At the r²SCAN level, LaPdGa in P-62m shows a volume of the unit cell (Z = 3) of 195.3 Å³.
At the GGA-PBE level, L10 AgPd shows a volume of the unit cell of 33.11 Å³ and a number of atoms in the cell of 2.
At the GGA-PBEsol level, HfGe2 in Cmcm shows a volume of the unit cell (12 atoms) of 209.5 Å³ and a volume per atom of 17.46 Å³.
According to r²SCAN, Fe1 N2 in #58 has a volume of the unit cell of 48.30 Å³ and a number of atoms in the cell of 6.
At the r²SCAN level, TaPd2Cu in I4/mmm shows a volume of the unit cell (Z = 2) of 116.1 Å³.
According to r²SCAN, Pb3 S1 Se1 Te1 in #12 has a volume of the unit cell of 725.3 Å³, a number of atoms in the cell of 24 and a volume per atom of 30.22 Å³.
According to CHGNet 0.3.0 (machine-learned potential), Ca2 Ge1 Pd2 in #43 has a volume of the unit cell (Z = 8) of 870.8 Å³.
According to r²SCAN, hexagonal Ce2O3 has a volume of the unit cell (5 atoms) of 78.75 Å³.
At the r²SCAN level, Ru4Si3Ge3 in C222 shows a volume of the unit cell of 581.1 Å³ and a number of formula units Z of 4.
According to r2SCAN+U, Ba2U2O7 in Imma has a volume of the unit cell of 763.4 Å³ and a number of atoms in the cell of 44.
According to rev-vdW-DF2, S6 Se2 W3 Zr1 in #44 has a volume of the unit cell (24 atoms) of 473.5 Å³.
According to GGA-PBEsol, Hf2 Ni3 V1 in #166 has a volume of the unit cell (hexagonal axes) of 251.7 Å³, a number of atoms in the cell of 18 and a volume per atom of 13.98 Å³.